DFT results

We ran HSE06 on a Bi-for-Ca substitution in tilasite (CaMgAsO4F) (1-in-4 replacement) and found that its energy of substitution is 6.74 eV.
When CuMn2InTe4 (space group I-42m) is calculated with r2SCAN, the wavenumber of the lowest-lying optical phonon at the Brillouin zone centre (negative if imaginary) is 50.59 cm^-1.